| Crystal | Symmetry | Method | Result |
|---|---|---|---|
| LaYO2 | R-3m | r2SCAN meta-GGA | modulus of elasticity in shear 42.6 GPa; Young's modulus 112 GPa; Poisson's ratio σ 0.31; density ρ 5.15 g/cm³; bulk modulus of elasticity 97.1 GPa; universal anisotropy index A^U 0.55 |
| Rb2MgUTe4 | P2/m | r²SCAN+rVV10 | EFG Vzz (Mg) 0.52 ×10²¹ V/m²; ηQ(Mg) 0.43; Mg quadrupolar coupling constant CQ (absolute value) 2.51 MHz; highest pure quadrupole resonance frequency of magnesium 0.729 MHz |
| V4WFe | Cmmm, No. 65 | r2SCAN meta-GGA | mean atomic volume 13.0 Å³/atom |
| YSc2Ga2N5 | I4/mmm | r2SCAN meta-GGA | computed band gap 0.51 eV |